DFT results

Q: What does AM05 give for RbMgCuTe₂ (space group I-4m2)?
A: The cell volume V is 296.8 Å³ and the number of formula units Z is 2.

Task: estimate the M06-SX result for full-Heusler TiFe₂Ge (space group Fm-3m).
Answer: cell volume 187.8 Å³ and number of formula units Z 4

Task: estimate the r2SCAN+rVV10 result for Zn₄CrON₄ (space group I-4).
Answer: volume of the unit cell 224.6 Å³ and number of formula units Z 2

Task: estimate the GGA-PBEsol result for LaCuAsP (space group P4/nmm).
Answer: volume of the conventional unit cell 153.0 Å³, number of formula units Z 2 and volume per atom 19.12 Å³